Calculated properties

monoclinic CuNbO3 [C2/m], p-type transport
functional: r2SCAN + spin-orbit coupling
remark: The undoped crystal's own electrons and holes change the coefficient by 10 μV/K or more up to 10¹⁹ per cm³ at 900 K, and the second set's often at heavier doping and lower temperature too. Those values, of which some even have their sign reversed, hang on the gap, and on giving electrons and holes the same relaxation time. r2SCAN usually makes a gap too narrow. HSE06 gives these bands a gap of 2.19 eV; The holes are so heavy that they may hop rather than move in bands, which the calculation assumes
Seebeck coefficient (1e+18 cm⁻³ doping, 900 K): -238 uV/K
Seebeck coefficient (1e+19 cm⁻³ doping, 900 K): 545 uV/K
Seebeck coefficient (1e+20 cm⁻³ doping, 900 K): 449 uV/K
Seebeck coefficient (1e+21 cm⁻³ doping, 900 K): 248 uV/K

orthorhombic WFe14Si [Cmmm]
functional: r2SCAN + spin-orbit coupling
orbital magnetic moment of silicon with spins along the b axis: 0.004 μ_B